DFT results

We ran DFT-HSE06 on NaCu3Se2 (space group P4/nmm, No. 129) and found that its unit cell volume (12 atoms) is 214.6 Å³.

When WO2Cl2 (space group Pmc21, No. 26) is calculated with SCAN+rVV10, the unit cell volume (Z = 2) is 233.4 Å³.

We ran r2SCAN+rVV10 on BiCu3Se4 (space group I-42m, No. 121) and found that its unit cell volume is 368.2 Å³, its number of atoms in the cell is 16 and its volume per atom is 23.01 Å³.

When O3-type NaCrS2 is calculated with DFT-PBEsol, the unit cell volume (hexagonal axes, Z = 3) is 208.5 Å³.

When RbF (space group I41md, No. 109) is calculated with r2SCAN+rVV10, the unit cell volume is 170.2 Å³ and the number of atoms in the cell is 8.

We ran DFT-r2SCAN on ordered Si0.5Ge2.5N4 (space group R-3m, No. 166) and found that its unit cell volume (hexagonal axes, 42 atoms) is 408.7 Å³.

When K3AuTe2 (space group C2/c, No. 15) is calculated with r2SCAN+rVV10, the unit cell volume (24 atoms) is 909.8 Å³.

When LaYCu2O2Se2 (space group P4mm, No. 99) is calculated with DFT-r2SCAN, the unit cell volume (Z = 1) is 138.1 Å³.

When Mn2FeIn (space group F-43m, No. 216) is calculated with DFT-r2SCAN (remark: not the ground state), the unit cell volume (Z = 4) is 251.5 Å³.

We ran DFT-r2SCAN on Pd8Ta3Si (space group P-6m2, No. 187) and found that its unit cell volume is 186.4 Å³, its number of atoms in the cell is 12 and its volume per atom is 15.53 Å³.

When Ti3Ir (space group P4/mmm) is calculated with DFT-r2SCAN, the unit cell volume (4 atoms) is 61.77 Å³.

We ran vdW-DF-cx on In2PSb (space group Cm, No. 8) and found that its unit cell volume is 488.9 Å³ and its number of formula units Z is 4.

When HfTa2Ge2 (space group P4/mbm, No. 127) is calculated with SCAN+rVV10, the unit cell volume is 166.2 Å³ and the number of atoms in the cell is 10.

We ran PET-OMat-S (machine-learned potential) on Sc4PAs3 (space group Cmmm, No. 65) and found that its unit cell volume is 323.2 Å³ and its number of formula units Z is 2.

When Ga2PAs (space group P-4m2) is calculated with MACE-MPA-0 (machine-learned potential), the unit cell volume (8 atoms) is 177.8 Å³.

When AuSnBi (space group P-43m) is calculated with DFT-r2SCAN, the unit cell volume (Z = 4) is 325.8 Å³ and the volume per atom is 27.15 Å³.

We ran PBEsol+D3 on Al3PAs2 (space group I-4m2) and found that its unit cell volume is 261.5 Å³ and its number of atoms in the cell is 12.

We ran MS1 on CsFeF6 (space group R-3) and found that its unit cell volume (hexagonal axes) is 430.6 Å³ and its number of atoms in the cell is 24.

We ran DFT-PBEsol on ZnScIrPt (space group F-43m, No. 216) and found that its unit cell volume is 240.3 Å³ and its number of formula units Z is 4.

We ran DFT-HSE06 on SrLa2O4 (space group Fd-3m, No. 227) and found that its unit cell volume (Z = 8) is 1092 Å³ and its volume per atom is 19.50 Å³.

When AlGa3O4 (space group C2, No. 5) is calculated with MACE-MPA-0 (machine-learned potential), the unit cell volume is 214.1 Å³, the number of formula units Z is 2 and the volume per atom is 13.38 Å³.

We ran r2SCAN+rVV10 on Sb4Se3SI4 (space group Pm, No. 6) and found that its unit cell volume is 378.6 Å³ and its number of formula units Z is 1.

When CaMgRh2O2 (space group Fmmm, No. 69) is calculated with MS-PBEl, the unit cell volume (48 atoms) is 702.5 Å³.

When AgCuBr6 (space group P312, No. 149) is calculated with AM05+U (remark: doubtful: it relaxed to a cell whose proportions differ from the given one's by over 8%), the unit cell volume is 195.6 Å³ and the number of atoms in the cell is 8.